First-principles data

With r²SCAN+rVV10, we obtain for CsKAgNbS4 (space group Fdd2) a mass per unit volume of 2.46 g/cm3, a decomposition energy (negative if stable) of 148 meV/atom and an energy of cohesion of 4.03 eV per atom.